We ran r2SCAN+rVV10 with HSE06 band edges on interstitial S in BaTeS3 [Pnma, #62] (remark: further charges may be stable) and found that its 0–0 transition energy for electron capture starting from charge state +2 is 1.86 eV, its reorganization energy for electron capture by the q = +2 defect is 1.16 eV, its average phonon energy for electron capture in charge state +2 is 14 meV, its lower limit of the Huang-Rhys parameter for electron capture at q = +2 is 83.5, its configuration-coordinate crossing-point barrier for electron capture by the +2 charge state is 0.11 eV and its free-to-bound emission peak (radiative electron capture, initial q = +2) is 0.70 eV.
We ran r2SCAN on Y3AuN [Cmcm, #63] and found that its computed bandgap energy is 0.00 eV.
When Pt5Ga [P-1] is calculated with HSE06, the computed bandgap energy is 0.00 eV.
We ran r2SCAN on Y2AgGa3 [P3m1, #156] and found that its ε2^inter(0.5 eV) is 9.3, its ε2^inter(0.75 eV) is 16, its ε2^inter(1 eV) is 26, its ε2^inter(1.25 eV) is 35, its ε2^inter(1.5 eV) is 29 and its ε2^inter(2 eV) is 32.